DFT results

compound & symmetry & method & total magnetic moment per formula unit [μB] \\
\hline
monoclinic GeVTe₆ & C2/m & r2SCAN+rVV10 & 0.00 \\